Simulation summary

crystal  space group  functional  remark  result
Co₃Rh₂  Fmmm, No. 69  WC  another spin order may be lower  total magnetic moment per formula unit 6.26 μB
Cd₃Li₈K₈S₁₁  P3m1, No. 156  r2SCAN+rVV10  -  total magnetic moment per formula unit 0.00 μB
Ir₂ScB₂  P3₁, No. 144  r2SCAN  -  net magnetic moment 0.00 μB per formula unit
FeLiS₂  I-42d, No. 122  r2SCAN+rVV10  -  total spin moment 0.00 μB per formula unit